Simulation summary

* CuCr2S4 [Fd-3m]: DFT-r2SCAN bulk modulus B0 97 GPa
* Nd2Te5 [Cmcm]: r2SCAN+rVV10 bulk modulus B0 48 GPa